r2SCAN+rVV10 gives molybdenum triiodide (MoI3) [P-62m] a density of 5.50 g/cm³ and a cohesive energy of 2.96 eV/atom.
r2SCAN meta-GGA gives CsRhO2 [C2/m] a density of 4.75 g/cm³, an energy above competing phases of -32 meV/atom and a cohesive energy of 4.07 eV/atom.